r2SCAN+SOC gives orthorhombic La3PAs2 (#71) a unit cell volume (12 atoms) of 350.2 Å³.